Computed values

DFT (r2SCAN) run on Sc5SbTe4 (space group Immm, no. 71) finished: total spin moment = 0.00 μB per formula unit
r2SCAN+rVV10 run on LiAsTe2 (space group Cc, no. 9) finished: total spin moment = 0.00 μB per formula unit
DFT (r2SCAN) run on Mo5Ge3 (space group I4/mcm, no. 140) finished: total spin moment = 0.00 μB per formula unit
DFT (r2SCAN) run on MgSnSb2 (space group I-42d) finished: total spin moment = 0.00 μB per formula unit
r2SCAN+rVV10 run on RbLu2ScO5 (space group R3m) finished: total spin moment = 0.00 μB per formula unit
r2SCAN+rVV10 run on Y3SiN2 (space group P6_3/mmc, no. 194) finished: total spin moment = 0.00 μB per formula unit
DFT (r2SCAN) run on LiIrSe2 (space group P3m1, no. 156) finished: total spin moment = 0.00 μB per formula unit
DFT (r2SCAN) run on Pd2Al5 (space group P63/mmc) finished: total spin moment = 0.00 μB per formula unit